First-principles data

monoclinic Mo2La2Te5 (space group C2/m, no. 12)
functional: r²SCAN+rVV10
volume of the conventional unit cell: 1614 Å³
number of formula units Z: 6

Ti2Ru3RhSi2 (space group Pn-3m)
functional: r2SCAN meta-GGA
volume of the conventional unit cell: 213.6 Å³
number of formula units Z: 2
volume per atom: 13.35 Å³

monoclinic PtSSe (space group C2/m, no. 12)
functional: HSE06+D3
volume of the conventional unit cell: 473.0 Å³
number of atoms in the cell: 24

BaFe2As4O14 (space group C2/c)
functional: MACE-MPA-0 (machine-learned potential)
remark: not the ground state
volume of the conventional unit cell: 1235 Å³
number of formula units Z: 4

monoclinic CrAgF3 (space group C2/c, no. 15)
functional: r²SCAN+U
volume of the conventional unit cell: 270.0 Å³
number of formula units Z: 4

VCo3Si8 (space group Cmmm)
functional: DFT (PBEsol)
volume of the conventional unit cell: 316.8 Å³
number of formula units Z: 2

CsCmO2 (space group P63/mmc)
functional: r2SCAN meta-GGA
volume of the conventional unit cell: 158.2 Å³
number of atoms in the cell: 8
volume per atom: 19.78 Å³

MgCd2ZnS4 (space group Pm)
functional: MACE-MPA-0 (machine-learned potential)
volume of the conventional unit cell (8 atoms): 190.7 Å³

tetragonal ZnRh5Ni2Y2 (space group P4/mbm, no. 127)
functional: r2SCAN meta-GGA
volume of the conventional unit cell (20 atoms): 311.4 Å³
volume per atom: 15.57 Å³

orthorhombic Zn3Sr2Ge (space group Pmm2, no. 25)
functional: r²SCAN+D3(BJ)
volume of the conventional unit cell: 146.8 Å³
number of atoms in the cell: 6

trigonal ordered Sc0.5Ga0.5N (space group P3m1, no. 156)
functional: DFT (PBE)
volume of the conventional unit cell (4 atoms): 52.90 Å³
volume per atom: 13.23 Å³

galaxite (manganese aluminate)
functional: rigid-ion Morse (force field)
volume of the conventional unit cell (56 atoms): 547.7 Å³

rhombohedral RuCa3NaO6 (space group R-3c, no. 167)
functional: r2SCAN meta-GGA
volume of the conventional unit cell (hexagonal axes): 817.7 Å³
number of formula units Z: 6

tetragonal GaAuSe2 (space group P42/m, no. 84)
functional: HSE06 hybrid DFT
volume of the conventional unit cell: 272.5 Å³
number of atoms in the cell: 8
volume per atom: 34.06 Å³

monoclinic Be2GeSiP4 (space group Pc, no. 7)
functional: r2SCAN meta-GGA
volume of the conventional unit cell: 273.3 Å³
number of formula units Z: 2
volume per atom: 17.08 Å³

tetragonal Ga2InAlP4 (space group I-42m, no. 121)
functional: CHGNet 0.3.0 (machine-learned potential)
volume of the conventional unit cell: 349.6 Å³
number of formula units Z: 2
volume per atom: 21.85 Å³